compound & space group & system & method & remark & result \\
\hline
LaMgPdZn2 & Imm2 & - & DFT-r2SCAN & - & magnitude of the Mg quadrupole coupling constant 3.71 MHz; highest nuclear quadrupole resonance frequency of magnesium 1.08 MHz; electric field gradient V$_{zz}$ at Pd -10.8 ×10²¹ V/m²; electric field gradient asymmetry η at the palladium nucleus 0.64; magnitude of the Pd quadrupole coupling constant 172 MHz; highest nuclear quadrupole resonance frequency of palladium 48.3 MHz \\
Mn$_3$In$_2$F$_8$ & C2/m, No. 12 & - & r2SCAN+U+rVV10 & - & electron effective mass parallel to the layers 0.83 m₀; density-of-states mass of conduction electrons 2.1 m₀; conduction-band effective DOS at 300 K 7.9e+19 cm⁻³; E(next same-spin CB) − E(lowest CB) 0.01 eV; m$_h$ 3.9 m₀; in-plane effective mass of holes 4.6 m₀ \\
PdAu$_4$Be$_5$ & P4/mmm, No. 123 & - & isotropic Eliashberg theory in r2SCAN & - & isotropic Eliashberg T$_c$ 3.0 K \\
Sr$_6$AsP$_3$ & Cm, No. 8 & - & DFT-HSE06 & doubtful: it relaxed to a cell whose proportions differ from the given one's by over 8% & m$_h$* (harmonic average over directions) 0.630 m₀; shear modulus (VRH average) 14.90 GPa; Hill Young's modulus E$_H$ 38.67 GPa; maximum phonon frequency at Γ (simulation cell) 245.8 cm⁻¹; VRH Poisson's ratio 0.298; v$_L$ (polycrystal) 3.800 km s⁻¹ \\
HfZrP$_2$ & P6$_3$mc, No. 186 & - & DFT-r2SCAN & - & electric field gradient V$_{zz}$ at Hf -8.19 ×10²¹ V/m²; electric field gradient asymmetry η at the hafnium nucleus 0.00; magnitude of the Hf quadrupole coupling constant 667 MHz; highest nuclear quadrupole resonance frequency of hafnium 143 MHz; electric field gradient V$_{zz}$ at Zr -3.20 ×10²¹ V/m²; electric field gradient asymmetry η at the zirconium nucleus 0.00 \\
Ni$_3$Ag$_2$In & C2, No. 5 & at 10 GPa & CHGNet 0.3.0 (machine-learned potential) & - & volume 13.9 Å3/atom \\
Nd$_2$Ni$_2$In & P4/mbm, No. 127 & (110) surface plane, terminated by half a layer of Nd, with 2 In beneath and, on the other side, terminated by half a layer of Nd, with Ni beneath & DFT-r2SCAN & - & surface energy averaged over both terminations 1.23 J m⁻²; mean tensile surface stress averaged over in-plane directions 0.8 N/m \\
(NH4)4P2O7 & C2/c & - & r2SCAN+rVV10 & - & K/G 4.26; longitudinal sound velocity 5.80 km s⁻¹; transverse elastic wave velocity v$_t$ 2.45 km s⁻¹; average acoustic velocity 2.77 km s⁻¹; T$_D$ 404 K; minimum phonon thermal conductivity 1.4 W/(m·K) \\